Calculated properties

formula	space group	observed	functional	remark	formation energy [eV per atom]
Sr6NiIr	C2/m	-	r²SCAN+rVV10	-	-0.02
orthorhombic BiLi2SbO6	#34	-	r2SCAN	-	-1.59
tetragonal Mg3Ge2	#96	-	LDA	doubtful: it includes the strain energy of another functional's geometry	-0.10
orthorhombic CoSc5	#63	-	r2SCAN	-	-0.05
cubic Mg7Pd3	#229	-	PBEsol	-	-0.40
tetragonal BiCa4Te2I	#139	-	r²SCAN+rVV10	-	-1.69
orthorhombic In9Au4Tb11	#65	-	r2SCAN	-	-0.77
TaNSe	R-3m	-	r²SCAN+rVV10	-	-1.17
orthorhombic Mo2C	#60	formation enthalpy = -52.3 kJ/mol (orthorhombic, 298 K)	r2SCAN	-	-0.13
IrAlO4	P21/c	-	r2SCAN	-	-1.88
RbCoF6	R-3m	-	r²SCAN+rVV10	-	-2.12
triclinic C30H38O6	#2	-	r²SCAN+rVV10	-	-0.23
orthorhombic In4Au6Pd3Cu3	#69	-	PBEsol	-	-0.23
orthorhombic In2CuNaSe4	#39	-	r2SCAN	-	-0.72
monoclinic Cu2AuPd2	#12	-	r²SCAN+SOC	doubtful: it includes the strain energy of another functional's geometry	-0.12
rhombohedral Ga2Ir7Y3	#166	-	r2SCAN	-	-0.81
monoclinic Pt4Fe3Ti2	#12	-	r2SCAN	-	-0.61
YRu2	P63/mmc	-	r2SCAN	-	-0.32
Cu2Ag3	C2/m	-	r2SCAN	-	0.06
monoclinic VP4	#15	-	r2SCAN	-	-0.42
tetragonal Bi2Mg2KRb	#99	-	r²SCAN+rVV10	-	-0.62
tetragonal ordered CdS0.2Se0.8	#119	-	LDA	doubtful: it includes the strain energy of another functional's geometry	-0.54
rhombohedral AlPd6Ba2Sb	#166	-	optB88-vdW	doubtful: it includes the strain energy of another functional's geometry	-0.57
orthorhombic Mn2ZnO3	#44	-	r²SCAN+U	-	-1.87
tetragonal Pr2S2Te	#139	-	PBEsol	-	-1.65
trigonal ZrTa2Si2C5	#156	-	HSE06	-	-0.03
triclinic KCsSb2SSe3	#1	-	PBEsol	-	-0.68
monoclinic ordered Bi2Se2.5S0.5	#12	-	r²SCAN+rVV10	-	-0.35
orthorhombic Ag4NiMgSr6	#38	-	r2SCAN	-	-0.16
tetragonal Al4Ag2PtRh	#99	-	PBEsol	-	-0.53
SrAl2Sn2	I4/mmm	-	r2SCAN	-	-0.24
tetragonal La2HoO4Cl	#123	-	SCAN+rVV10	-	-3.69